{"compound": "FeSi2", "space_group": "Fm-3m", "method": "PBEsol+DMFT", "linear specific heat coefficient γ [mJ/(mol K²)]": 9.204}
{"compound": "cubic NbSrO3", "system": "+1.6% (111) biaxial strain, out-of-plane dimension fixed", "method": "PBEsol+DMFT", "linear specific heat coefficient γ [mJ/(mol K²)]": 4.515}